Q: What does r²SCAN give for Ti4AuIn in Cmmm?
A: The elastic constant (C11) is 150 GPa, the elastic constant (C12) is 90.8 GPa, the elastic constant (C13) is 131 GPa, the elastic constant (C22) is 186 GPa, the elastic constant (C23) is 93.0 GPa and the elastic constant (C33) is 149 GPa.

Task: estimate the r²SCAN result for Cu3SnSe3S in Cm.
Answer: elastic constant (C44) 35.4 GPa, elastic constant (C55) 35.3 GPa, elastic constant (C66) 14.3 GPa, elastic constant (C15) 0.0 GPa, elastic constant (C25) 0.6 GPa and elastic constant (C35) 0.4 GPa

Q: What does r2SCAN+U give for BaZnMoF7 in P21/c?
A: The elastic constant (C44) is 25.5 GPa, the elastic constant (C55) is 24.6 GPa, the elastic constant (C66) is 29.7 GPa, the elastic constant (C15) is 1.7 GPa, the elastic constant (C25) is -6.3 GPa and the elastic constant (C35) is 6.2 GPa.

Q: What does r2SCAN+rVV10 give for Ba2AlSbS5 in Pnma?
A: The elastic constant (C11) is 69.4 GPa, the elastic constant (C12) is 17.7 GPa, the elastic constant (C13) is 14.7 GPa, the elastic constant (C22) is 68.5 GPa, the elastic constant (C23) is 29.1 GPa and the elastic constant (C33) is 48.8 GPa.